r²SCAN predicts that rhombohedral Au2AlSn (R-3m) has a bandgap calculated with spin–orbit coupling (SOC) of 0.00 eV.

r²SCAN gives a Cl_Se center in a sheet of PtSSe (1 in every 12 substituted) a calculated largest energy gap near the Fermi level of 1.450 eV.

r2SCAN+rVV10 gives KLuGeS3 (P21/m) a potassium electric field gradient (Vzz) of -1.62 ×10²¹ V/m², a K-site field-gradient asymmetry parameter of 0.02, a size of the K NMR quadrupolar coupling CQ of 2.37 MHz, a highest K NQR frequency of 1.18 MHz, a lutetium electric field gradient (Vzz) of 1.91 ×10²¹ V/m² and a Lu-site field-gradient asymmetry parameter of 0.78.

r²SCAN predicts that Y2Pt3ZnSi4 (P-4m2) has a shortest Pt–Si distance of 2.38 angstrom, a shortest Zn–Si distance of 2.50 angstrom and a shortest Y–Si distance of 3.11 angstrom.